CuC₃NH₄I (space group P-1), Cu vacancy (V_Cu), in equilibrium with the phases into which the crystal would decompose
functional: r2SCAN+rVV10 with HSE06 band edges
E_form at the VBM (q = 0): 1.31 eV
E_form at the VBM (q = -1): 1.61 eV

Li₈N₂Se (space group I4₁md), Si replacing N (Si_N), in the growth that favours it most
functional: r2SCAN with HSE06 band edges
remark: further charges may be stable
E_form at the VBM (q = +3): 0.24 eV
E_form at the VBM (q = +2): 2.41 eV
E_form at the VBM (q = +1): 3.17 eV
E_form at the VBM (q = 0): 4.57 eV
E_form at the VBM (q = -1): 6.82 eV

V₂BaTeO₈ (space group P2₁/c), F replacing O (F_O), site 4e at 0.37 0.54 0.95, in the growth that favours it most
functional: r2SCAN with HSE06 band edges
E_form at the VBM (q = +1): -1.34 eV
E_form at the VBM (q = 0): 0.92 eV

NH₄CsF₂ (space group Pnma), F antisite on the N site (F_N), in equilibrium with the phases into which the crystal would decompose
functional: r2SCAN with HSE06 band edges
remark: further charges may be stable
E_form at the VBM (q = +2): -6.91 eV

barium metasilicate (BaSiO₃) (space group R-3m), Si vacancy (V_Si), site 6c at 0 0 0.38, in the growth that favours it most
functional: r2SCAN with HSE06 band edges
E_form at the VBM (q = -4): 8.02 eV

chalcopyrite zinc tin phosphide (space group I-42d), Sn vacancy (V_Sn), in the growth that favours it most
functional: r2SCAN with HSE06 band edges
remark: further charges may be stable
E_form at the VBM (q = +2): 1.65 eV
E_form at the VBM (q = +1): 1.69 eV
E_form at the VBM (q = 0): 1.97 eV
E_form at the VBM (q = -1): 3.91 eV
E_form at the VBM (q = -2): 5.65 eV
E_form at the VBM (q = -3): 7.15 eV

MgHg2S3 (space group Imm2), interstitial S, in the growth that favours it most
functional: r2SCAN+rVV10 with HSE06 band edges
E_form at the VBM (q = +4): 0.20 eV
E_form at the VBM (q = +3): 0.07 eV
E_form at the VBM (q = +2): 0.08 eV
E_form at the VBM (q = +1): 0.76 eV
E_form at the VBM (q = 0): 1.11 eV

zinc-blende GaAs (space group F-43m), interstitial H, in the growth that favours it most
functional: r2SCAN with HSE06 band edges
E_form at the VBM (q = +1): 1.49 eV
E_form at the VBM (q = -1): 3.14 eV

TiSi₂O₆ (space group C2/c), Nd replacing Ti (Nd_Ti), in the growth that favours it most
functional: r2SCAN with HSE06 band edges
remark: further charges may be stable
E_form at the VBM (q = +1): 4.05 eV
E_form at the VBM (q = 0): 3.20 eV
E_form at the VBM (q = -1): 4.97 eV

hexagonal WSi2 (space group P6222), Si vacancy, in the growth that favours it most
functional: r2SCAN with HSE06 band edges
remark: further charges may be stable
E_form at the VBM (q = -4): 0.07 eV

BiAg₃O₃ (space group I4₁), Bi vacancy (V_Bi), site 8b at 0.1 0.78 0.63, in equilibrium with the phases into which the crystal would decompose
functional: r2SCAN with HSE06 band edges
E_form at the VBM (q = +1): 1.48 eV
E_form at the VBM (q = -1): 2.86 eV
E_form at the VBM (q = -3): 5.69 eV

In₂Ba₃O₆ (space group I4/mmm), K replacing Ba (K_Ba), site 4e at 0 0 0.18, in the growth that favours it most
functional: r2SCAN with HSE06 band edges
remark: further charges may be stable
E_form at the VBM (q = +1): 2.29 eV
E_form at the VBM (q = 0): 1.51 eV
E_form at the VBM (q = -1): 1.92 eV

Bi₃SbTe₆ (space group R-3m), I replacing Te (I_Te), site 3a at 0 0 0, in the growth that favours it most
functional: r2SCAN+rVV10 with HSE06 band edges
remark: further charges may be stable
E_form at the VBM (q = 0): 1.08 eV

ZnHg₂S₃ (space group Cmc2₁), S antisite on the Hg site (S_Hg), in the growth that favours it most
functional: r2SCAN with HSE06 band edges
remark: further charges may be stable
E_form at the VBM (q = +2): 0.81 eV
E_form at the VBM (q = +1): 1.03 eV
E_form at the VBM (q = 0): 1.59 eV

RbSb₂ (space group C2/m), As replacing Sb (As_Sb), site 4i at 0.43 0 0.18, in the growth that favours it most
functional: r2SCAN+rVV10 with HSE06 band edges
E_form at the VBM (q = 0): 0.02 eV

Cu2Al2Te3Se (space group C2), Mg on Al's site, in the growth that favours it most
functional: r2SCAN+rVV10 with HSE06 band edges
E_form at the VBM (q = 0): 1.19 eV
E_form at the VBM (q = -1): 1.25 eV

MgCd2ZnTe4 (space group I-4), Al on Zn's site, in the growth that favours it most
functional: r2SCAN+rVV10 with HSE06 band edges
E_form at the VBM (q = +1): -1.14 eV
E_form at the VBM (q = 0): 0.98 eV
E_form at the VBM (q = -1): 3.42 eV

Bi7Ta3O18 (space group P1), Co on Ta's site, site 1a at 0.19 0.84 0.19, in the growth that favours it most
functional: r2SCAN with HSE06 band edges
remark: further charges may be stable
E_form at the VBM (q = 0): 2.94 eV
E_form at the VBM (q = -1): 3.05 eV
E_form at the VBM (q = -2): 3.96 eV
E_form at the VBM (q = -3): 5.89 eV

tin disulfide (SnS₂) (space group R-3m), Nb replacing Sn (Nb_Sn), site 6c at 0 0 0.44, in the growth that favours it most
functional: r2SCAN+rVV10 with HSE06 band edges
E_form at the VBM (q = +1): -0.22 eV
E_form at the VBM (q = 0): 1.01 eV
E_form at the VBM (q = -1): 3.07 eV

Cd₂Na₃AsO₆ (space group C2/m), In replacing Cd (In_Cd), in the growth that favours it most
functional: r2SCAN with HSE06 band edges
remark: further charges may be stable
E_form at the VBM (q = +1): -2.08 eV
E_form at the VBM (q = -1): 3.97 eV

SnHfSi₂O₇ (space group C2), interstitial H (Hᵢ), in the growth that favours it most
functional: r2SCAN with HSE06 band edges
E_form at the VBM (q = +1): -0.46 eV
E_form at the VBM (q = -1): 3.51 eV

calcium hafnium sulfide (CaHfS₃) (space group Pnma), F replacing S (F_S), site 4c at 0.47 0.25 0.62, in the growth that favours it most
functional: r2SCAN with HSE06 band edges
E_form at the VBM (q = +1): -0.96 eV
E_form at the VBM (q = 0): 1.37 eV

monoclinic silicon arsenide, Sn replacing As (Sn_As), site 4i at 0.04 0 0.32, in the growth that favours it most
functional: r2SCAN+rVV10 with HSE06 band edges
E_form at the VBM (q = 0): 1.57 eV
E_form at the VBM (q = -1): 1.65 eV

Cs3Pr2PmS6 (space group C2/m), Pr on Pm's site, in the growth that favours it most
functional: r2SCAN+rVV10 with HSE06 band edges
E_form at the VBM (q = +2): 0.14 eV
E_form at the VBM (q = +1): -0.05 eV
E_form at the VBM (q = 0): 0.00 eV

AlGaAg₂O₄ (space group P-3m1), N replacing O (N_O), site 2d at 1/3 2/3 0.08, in equilibrium with the phases into which the crystal would decompose
functional: r2SCAN with HSE06 band edges
remark: further charges may be stable
E_form at the VBM (q = -1): 5.77 eV

Nb₂Ba₂O₇ (space group Cmc2₁), F replacing O (F_O), site 4a at 0 0.3 0.21, in the growth that favours it most
functional: r2SCAN with HSE06 band edges
E_form at the VBM (q = +1): -2.91 eV
E_form at the VBM (q = -1): 4.82 eV

Zn₂MgO₃ (space group Imm2), Li replacing Mg (Li_Mg), in the growth that favours it most
functional: r2SCAN with HSE06 band edges
remark: further charges may be stable
E_form at the VBM (q = 0): 1.43 eV
E_form at the VBM (q = -1): 2.32 eV

GaMg₂AgTe₄ (space group I-42m), Mg antisite on the Ga site (Mg_Ga), in the growth that favours it most
functional: r2SCAN+rVV10 with HSE06 band edges
E_form at the VBM (q = 0): 1.14 eV
E_form at the VBM (q = -1): 1.25 eV

MoErO₄Cl (space group C2/m), Cl vacancy (V_Cl), in the growth that favours it most
functional: r2SCAN with HSE06 band edges
remark: further charges may be stable
E_form at the VBM (q = +1): -1.92 eV
E_form at the VBM (q = 0): 0.53 eV

SnTi₂O₆ (space group P-31m), N replacing O (N_O), in the growth that favours it most
functional: r2SCAN with HSE06 band edges
E_form at the VBM (q = +2): -0.90 eV
E_form at the VBM (q = 0): 2.91 eV
E_form at the VBM (q = -1): 4.80 eV

GaNa₃K₆Sb₄ (space group P6₃/mmc), Ga vacancy (V_Ga), in the growth that favours it most
functional: r2SCAN+rVV10 with HSE06 band edges
remark: further charges may be stable
E_form at the VBM (q = -3): 5.41 eV

SnBi₁₂O₂₀ (space group I23), Al replacing Sn (Al_Sn), in the growth that favours it most
functional: r2SCAN with HSE06 band edges
remark: further charges may be stable
E_form at the VBM (q = -1): 1.52 eV